r2SCAN predicts that MgFe2B4 (Immm) has a mean Bader basin volume (Mg) of 4.3 Å³, a mean Bader basin volume (Fe) of 9.7 Å³ and a mean Bader basin volume (B) of 8.9 Å³.
r2SCAN gives TiPdSi (P2_1/m) a mean Bader charge (Ti) of 1.44 e, a mean Bader charge (Pd) of -1.04 e and a mean Bader charge (Si) of -0.40 e.
r2SCAN gives Pd2AgAu (R3m) a bulk modulus of 155 GPa.
r2SCAN+rVV10 predicts that the (110) Ag2ZnI4 surface (Pmn2_1) (top layer Zn, then I) has an outer atoms move out from slab middle (Zn) of -0.69 Å.